Calculated properties

HgCd3Sb3As2P3(112) surface [P21, #4] / r²SCAN (remark: may be polar) / surface energy γ: 0.5 J m-2
LaHfSbO6(11-20) surface [P312, #149], 10.8 Å thick layer / PBEsol / surface energy γ: 1.3 J m-2
Mn(SeO3)2 (manganese(IV) selenite) [P21/c, #14], (010) facet, O termination above O, Se, O and Mn / r2SCAN+U / surface energy γ: 0.8 J m-2
CoPSe (cobalt phosphoselenide) [P213, #198], (001) facet, 8.3 Å thick layer / LDA (remark: doubtful: it includes the strain energy of another functional's geometry) / surface energy γ: 1.3 J m-2
λ-ditantalum pentoxide(010) surface / r²SCAN / surface energy γ: 0.8 J m-2
Ca3Lu2Ge5(001) surface [Pnma, #62] / r²SCAN / surface energy γ: 1.0 J m-2
Y3Cu2Al7(11-20) surface [R-3m, #166] / r²SCAN / surface energy γ: 1.5 J m-2
MnCoB3(010) surface [Cmcm, #63], Co termination above B / r²SCAN / surface energy γ: 2.4 J m-2